Calculated properties

CN3Zr4 in P-1, no. 2 / HSE06 / DOS within ~0.4 eV of E_F: 0.245 states/eV per atom
Ba2CaSr3Te6 in C2/m, no. 12 / r2SCAN+rVV10 / compression modulus: 36 GPa
Hf3O8Zr in P1, no. 1, neutral O-site vacancy, O-rich / r2SCAN / ΔE_f: 6.46 eV
melt-quenched amorphous Zn25.1Ga14.1Hf4.8O55.9 / r2SCAN with HSE06's shift (remark: a learned potential made the glass) / RI at 633 nm: 1.986
NiSi3Zr in P2/m, no. 10 / MACE-MPA-0 (machine-learned potential) (remark: without LO-TO splitting) / maximum zone-center phonon frequency (no LO-TO splitting): 475 cm⁻¹
KSnAs in P63mc, holes / r2SCAN + spin-orbit coupling (remark: The undoped crystal's own electrons and holes change the coefficient by 10 μV/K or more up to 10¹⁸ per cm³ at 900 K, and the second set's often at heavier doping and lower temperature too. Those values hang on the gap, and on giving electrons and holes the same relaxation time. r2SCAN usually makes a gap too narrow. HSE06 gives these bands a gap of 0.87 eV) / absolute Seebeck coefficient S(T = 900 K) at doping level N = 1e+18 cm⁻³: 259 uV/K / absolute Seebeck coefficient S(T = 900 K) at doping level N = 1e+19 cm⁻³: 388 uV/K / absolute Seebeck coefficient S(T = 900 K) at doping level N = 1e+20 cm⁻³: 205 uV/K
double perovskite Ca2CoO6W, at 300 K / r2SCAN+U / a-axis κ_ph within one 100 nm crystallite: 3.4 W/m-K / single-grain lattice thermal conductivity κ_l (b axis, 100 nm grain): 3.3 W/m-K / c-axis lattice thermal conductivity of a single 100 nm grain: 3.5 W/m-K
BiZr3 in P21/m, no. 11 / r2SCAN / mean atomic volume: 24.1 Å^3/atom
Cd3HgSe4 in Pmn21, no. 31, interstitial H atom, in the growth that favours it most / r2SCAN+rVV10 with HSE06 band edges / midgap formation energy: 1.30 eV
O5PuY in C2/c, no. 15 / r2SCAN+U / abs(m_spin) on Pu (SOC): 0.99 μ_B
AsNiSe in P213, no. 198 / r2SCAN / L* value: 74 / a* value: 3 / CIE b*: -6 / chroma in the CIE L*a*b* colour space: 7
SrS3 in Aea2 / an estimate of the branch point (r2SCAN) / E_BP − E_VBM: -0.05 eV
Pt3SiY in P4mm, no. 99 / r2SCAN / reflectivity at 450 nm: 52 % / reflectivity at 550 nm: 57 % / reflectivity at 633 nm: 62 % / reflectivity at 650 nm: 63 %
Al4C2SSe in I-4, no. 82, N on the S site / r2SCAN with HSE06 band edges (remark: further charges may be stable) / (−1/0) level relative to the valence band maximum: 0.47 eV / (−1/0) level's depth below the conduction band minimum: 1.82 eV
Zr2Ir3Ga in P63/mmc / r2SCAN / D(E_F): 0.67 per eV per atom
MoPTi in P-62m, no. 189 / r2SCAN / ΔE_f: -0.99 eV per atom
AsGaGeSe in P3m1, no. 156 / HSE06 + spin-orbit coupling / intrinsic thermopower at 600 K: -126 uV/K / intrinsic thermopower at 900 K: -100 uV/K
AsGeTe3 in P-31m, no. 162 / r2SCAN+rVV10 / distance to the convex hull: 15 meV/atom / cohesion energy: 2.94 eV per atom / density: 5.78 g/cm3 / formation energy with SOC: -0.014 eV per atom
2H-tungsten disulfide / r2SCAN+rVV10 / cohesion energy calculated with SO coupling: 5.60 eV per atom [expt.: cohesive energy 5.78 eV per atom]
Cu2HgO4 in I41/a, no. 88, interstitial H atom, in equilibrium with the phases into which the crystal would decompose / r2SCAN with HSE06 band edges (remark: further charges may be stable) / midgap formation energy: 0.54 eV
CoCrCsF6 in C2/m, no. 12 / r2SCAN+U / distance between the nearest chromium and fluorine atoms: 1.90 Å / distance between the nearest cobalt and fluorine atoms: 2.00 Å / distance between the nearest cesium and fluorine atoms: 3.07 Å
CaF2(111)/YPO4(110) heterointerface, coincidence cell 2 / r2SCAN+rVV10 with HSE06 band edges / E_v(CaF2) - E_v(YPO4): -2.20 eV / E_c(CaF2) - E_c(YPO4): -0.576 eV
Ga3NAs2 in P3m1, at 1.5 GPa / HSE06 / DOS within ~0.2 eV of E_F: 0.064 states/eV per atom
Cu5Ge3La2 in Ibam, no. 72 / r2SCAN / absorption cross section per unit volume of a small sphere in water from 400 to 700 nm: 20 μm²/μm³ / absorption cross section per unit volume of a small sphere in water from 700 to 1350 nm: 7.0 μm²/μm³